First-principles data

At the r2SCAN level, orthorhombic Cu3La4Pd [Pmm2] shows a bulk modulus B0 of 53 GPa.
At the PBEsol level, tetragonal CuO2Sb2Y2Zn [P-4m2] shows a near-Fermi-level density of states (DOS, window half-width ≈ 0.2 eV) of 0.152 states/eV per atom.
According to HSE06, trigonal BaCd2Cl9Cs3 [P-3m1] has a calculated direct band gap of 4.63 eV and a calculated E_gap with SO coupling of 4.61 eV.
According to PET-OMAD-S (machine-learned potential), monoclinic Li2Pb2Se3 [C2/m] has a formation enthalpy of -0.80 eV per atom.
According to r2SCAN, the (110) cubic Cs2O12S3Zn2 surface [P2_13] (remark: perhaps lowered by a distortion) has a surface formation energy of 0.42 J m-2.
According to r²SCAN with spin–orbit coupling, orthorhombic AsInSe3 [Cmc2_1] (remark: The undoped crystal's own electrons and holes change the coefficient by 10 μV/K or more up to 10¹⁸ per cm³ at 900 K, and the second set's often at heavier doping and lower temperature too. Those values hang on the gap, and on giving electrons and holes the same relaxation time. r2SCAN usually makes a gap too narrow. HSE06 gives these bands a gap of 1.12 eV) has an intrinsic Seebeck coefficient at 600 K with DOS scattering of -650 uV/K and an intrinsic Seebeck coefficient at 900 K with DOS scattering of -427 uV/K.
According to r2SCAN, tetragonal AlIn3Sc12 [P4/mmm] has a volume dependence of the magnetic moment, ∂ln m/∂ln V of 0.21 and an incompressibility K of 65.7 GPa.
According to r2SCAN, Pb_Mn in cubic Al4Mn3O12Y [Im-3] (1/6 substitution) (remark: not the ground state; doubtful: the cells may be in different spin or electronic states, so their differences needn't come from the stated change) has a net magnetic moment of the simulation cell (spin only) of 21 μB.
According to r2SCAN, rhombohedral F6PdTi [R-3] has an electron effective mass mn* (density of states) of 16 m0, an effective DOS Nc (T = 300 K) of 1.6e+21 cm^-3, a spacing of the two lowest conduction bands in the spin channel of the CBM of 0.01 eV, a hole effective mass mh* of 8.8 m0, a hole density-of-states effective mass of 11 m0 and a NV (300 K) of 9.1e+20 cm^-3.
At the r2SCAN level, cubic AlIrMgNi [F-43m] shows a reflectance at 450 nm of 50 %, a reflectance at 550 nm of 55 %, a reflectance at 633 nm of 62 % and a reflectance at 650 nm of 63 %.
At the r²SCAN with independent particles and HSE06's gap, where absorption reaches 1 per μm level, scheelite CaO4W (structure relaxed at the r²SCAN level) shows a calculated optical bandgap (Eg^opt) of 5.89 eV.
According to r²SCAN+rVV10 shifted to the HSE06 gap, monoclinic C6H6N2OS2 [P2_1] has a long-wavelength refractive index of 1.94, an ε∞ of 3.76, a RI at 589 nm of 2.06, a long-wavelength birefringence of 0.434, a birefringence at 589 nm of 0.582 and an optical absorption edge at 1 μm⁻¹ (direct transitions only) of 2.68 eV.